Calculated properties

According to DFT-r2SCAN, rhombohedral Ta₂V₃Ga in R3̄m, no. 166 has a formation enthalpy of -0.19 eV atom⁻¹.
At the r2SCAN+rVV10 with HSE06 band edges level, a Te interstitial in trigonal HgCdTe₂ in P3m1, no. 156 shows a (2+/+) level relative to the valence band maximum of 0.06 eV, a (2+/+) level's depth below the conduction band minimum of 0.55 eV, a (+/0) level relative to the valence band maximum of 0.33 eV and a (+/0) level's depth below the conduction band minimum of 0.28 eV.